When p-type carriers in Ga2SnSe4 (Cccm) is calculated with HSE06+SOC, the (PF/τ)_max (300 K) is 7.3 ×10¹⁰ W/(m K² s), the (PF/τ)_max (600 K) is 20 ×10¹⁰ W/(m K² s) and the (PF/τ)_max (900 K) is 29 ×10¹⁰ W/(m K² s).